## CuC6F5 in Cmcm
HSE06+D3 results
cell volume: 608.9 Å³
number of formula units Z: 4

## Ba₄Zn₂BiSb₃ in Cm
PET-OMat-S (machine-learned potential) results
conventional cell volume (Z = 2): 759.0 Å³

## H4NF in P63mc
r2SCAN meta-GGA results
unit cell volume (12 atoms): 121.7 Å³
volume per atom: 10.14 Å³

## BiSO in I4/mmm
BEEF-vdW results
conventional cell volume (Z = 4): 236.5 Å³
volume per atom: 19.71 Å³

## K₄Au₄Se₃S in Pm
GGA-PBEsol results
volume of the unit cell: 387.1 Å³
number of formula units Z: 1
volume per atom: 32.26 Å³

## CsBrF in I4/mmm
r²SCAN+D4 results
conventional cell volume (12 atoms): 365.8 Å³
volume per atom: 30.49 Å³

## Zr₄Ta₂Si₃C₂ in C2
BEEF-vdW results
unit cell volume (22 atoms): 374.8 Å³
volume per atom: 17.04 Å³

## Hf₂Nb₂CN in Cmmm
optB88-vdW results
cell volume: 178.5 Å³
number of atoms in the cell: 12
volume per atom: 14.87 Å³

## Cs₂Te in Fm3̄m
r²SCAN+D4 results
cell volume: 713.1 Å³
number of formula units Z: 4

## RuAgF₆ in P3̄1c
GGA-PBEsol results
cell volume: 240.6 Å³
number of atoms in the cell: 16

## B2 CoAl in Pm3̄m
GGA-PBEsol results
unit-cell volume: 22.61 Å³
number of formula units Z: 1

## ThMnB4 in Pbam
r2SCAN meta-GGA results
unit cell volume: 259.4 Å³
number of atoms in the cell: 24

## W₂SSe₃ in P3m1
PBE+D3(BJ) results
volume of the conventional unit cell (6 atoms): 115.0 Å³
volume per atom: 19.16 Å³

## MgSc₂GeO₆ in R3
DFT-LDA results
volume of the unit cell (hexagonal axes): 308.7 Å³
number of formula units Z: 3

## LaNi₂As₂ in Fmmm
HSE06 hybrid DFT results
conventional cell volume (Z = 4): 338.4 Å³
volume per atom: 16.92 Å³

## Hg₂Zn₄S₃Se₃ in P3m1
HSE06 hybrid DFT results
unit cell volume (12 atoms): 282.1 Å³
volume per atom: 23.51 Å³

## W2OsRh3 in P2/c
r2SCAN meta-GGA results
conventional cell volume (Z = 2): 171.8 Å³

## TiRh₅ in Cmmm
DFT-LDA results
conventional cell volume (12 atoms): 160.7 Å³

## β-Ta₂H in C222
SOGGA results
volume of the unit cell: 75.73 Å³
number of atoms in the cell: 6
volume per atom: 12.62 Å³

## ZrTaAl2 in P3m1
PET-MAD-S 1.6 (machine-learned potential) results
volume of the unit cell (12 atoms): 218.5 Å³
volume per atom: 18.21 Å³

## KBaSb in F4̄3m
r2SCAN meta-GGA results
unit cell volume: 560.9 Å³
number of formula units Z: 4
volume per atom: 46.74 Å³

## NbGe₂ in I4/mmm
GGA-PBEsol results
unit cell volume (6 atoms): 95.76 Å³

## WZrGe₂ in P6̄m2
optB88-vdW results
unit cell volume: 71.84 Å³
number of formula units Z: 1
volume per atom: 17.96 Å³

## Li₂MoSe₄ in Fd3̄m
HSE06 hybrid DFT results
unit cell volume: 1305 Å³
number of formula units Z: 8